filled skutterudite Co4SnSb12 by PBE → conventional cell volume 776.9 Å³, number of formula units Z 2
SiSn (P63mc) by PBEsol → volume of the conventional unit cell 322.2 Å³, number of formula units Z 6
Mg2Ge3O8 (C2/m) by HSEsol → cell volume V (26 atoms) 262.6 Å³, volume per atom 10.10 Å³
PtZn2In (I-4m2) by r²SCAN → unit cell volume 127.2 Å³, number of formula units Z 2